Simulation summary

orthorhombic LaY2Pd [Cmcm]; r²SCAN; mean-field ordering temperature 132 K; Curie–Weiss temperature 130 K
ScTiAl4 [F-43m]; r²SCAN; mean-field ordering temperature 382 K; Curie–Weiss temperature 382 K; magnon band width 342 meV